Computed values

EAM (force field) gives Co2Pt6Cu5Ni3 (C2, No. 5) a unit-cell volume of 391.2 Å³ and a number of atoms in the cell of 32.

HSE03 gives Pd8Li (I4/mmm, No. 139) a unit-cell volume (18 atoms) of 263.5 Å³ and a volume per atom of 14.64 Å³.

vdW-DF-C09 predicts that PbSrHfSnO6 (P4/mmm, No. 123) has a unit-cell volume of 277.5 Å³, a number of formula units Z of 2 and a volume per atom of 13.87 Å³.

PW91 gives SrCd (Pm-3m, No. 221) a unit-cell volume of 66.62 Å³ and a number of atoms in the cell of 2.

r2SCAN+rVV10 gives MgCdGe2As4 (I-4) a unit-cell volume (16 atoms) of 394.4 Å³.

SevenNet-l3i5 (machine-learned potential) gives Ga2BAlN3P (Pm, No. 6) a unit-cell volume (8 atoms) of 92.63 Å³.

AM05 gives MgPbZn2Se4 (I-42m, No. 121) a unit-cell volume of 433.1 Å³ and a number of atoms in the cell of 16.

MEAM (force field) gives CoNi2 (P-3m1, No. 164) a unit-cell volume of 32.91 Å³, a number of atoms in the cell of 3 and a volume per atom of 10.97 Å³.

MACE-MPA-0 (machine-learned potential) gives TaNb2VC2 (Cm) a unit-cell volume (12 atoms) of 159.4 Å³.

r2SCAN+U predicts that Tl2MnO4 (Fd-3m, No. 227) has a unit-cell volume (56 atoms) of 808.6 Å³.

GGA-PBEsol gives Nb4C3 (R3m, No. 160) a unit-cell volume (hexagonal axes, 21 atoms) of 256.5 Å³.

HSE gives ilmenite-type MgGeO3 a unit-cell volume (hexagonal axes) of 290.1 Å³ and a number of formula units Z of 6.

SevenNet-0+D3(BJ) (machine-learned potential) gives SnSiO4 (C2221, No. 20) a unit-cell volume of 374.5 Å³ and a number of formula units Z of 4.

vdW-DF3-opt2 gives Nb5Sb4 (I4/m) a unit-cell volume (18 atoms) of 380.0 Å³ and a volume per atom of 21.11 Å³.

r²SCAN predicts that CoGa2 (Fddd) has a unit-cell volume of 317.3 Å³ and a number of atoms in the cell of 24.

PET-OMAD-S (machine-learned potential) gives RbKAg2Te2 (C2/m, No. 12) a unit-cell volume of 385.8 Å³ and a number of formula units Z of 2.

r²SCAN predicts that NaNb3Te4O16 (P21/m, No. 11) has a unit-cell volume (Z = 2) of 683.0 Å³.

r2SCAN+U predicts that CuZn2WO6 (P21/c, No. 14) has a unit-cell volume (20 atoms) of 211.2 Å³ and a volume per atom of 10.56 Å³.

PBE+D3(BJ) gives WReS4 (P-6m2, No. 187) a unit-cell volume of 102.9 Å³ and a number of formula units Z of 1.

SevenNet-l3i5 (machine-learned potential) predicts that BaSrCa4P2Sb2 (I4mm, No. 107) has a unit-cell volume (20 atoms) of 758.4 Å³ and a volume per atom of 37.92 Å³.

PET-OMat-S (machine-learned potential) predicts that LiAgB2C2 (P-3m1) has a unit-cell volume (6 atoms) of 53.27 Å³ and a volume per atom of 8.878 Å³.

r2SCAN+rVV10 gives Fr2NaTl3Cl6 (Amm2, No. 38) a unit-cell volume of 858.4 Å³, a number of atoms in the cell of 24 and a volume per atom of 35.77 Å³.

r2SCAN+rVV10 gives HgCd7S16 (R-3, No. 148) a unit-cell volume (hexagonal axes) of 1518 Å³ and a number of atoms in the cell of 72.

r²SCAN gives InVO4 (Pbcn, No. 60) a unit-cell volume of 270.2 Å³ and a number of formula units Z of 4.

r²SCAN predicts that CsMn3O6 (Cm, No. 8) has a unit-cell volume of 308.2 Å³ and a number of formula units Z of 2.

HISS gives Ge3C (R-3m, No. 166) a unit-cell volume (hexagonal axes) of 403.3 Å³ and a number of atoms in the cell of 24.

GGA-PBE predicts that Al2PAs (P3m1, No. 156) has a unit-cell volume (4 atoms) of 88.61 Å³ and a volume per atom of 22.15 Å³.

GGA-PBE gives PtAu2 (Cmcm) a unit-cell volume (Z = 4) of 204.7 Å³ and a volume per atom of 17.06 Å³.

revTPSS gives cubic InP (F-43m, No. 216) a unit-cell volume (8 atoms) of 206.3 Å³ and a volume per atom of 25.79 Å³.

r2SCAN+rVV10 predicts that chalcostibite CuSbS2 (Pnma, No. 62) has a unit-cell volume (16 atoms) of 328.6 Å³ and a volume per atom of 20.54 Å³.

r²SCAN gives Ru4Ta5O18 (P42/mnm, No. 136) a unit-cell volume of 607.0 Å³, a number of formula units Z of 2 and a volume per atom of 11.24 Å³.

GGA-PBEsol gives Cu3Au-type MnPd3 a unit-cell volume of 57.46 Å³ and a number of atoms in the cell of 4.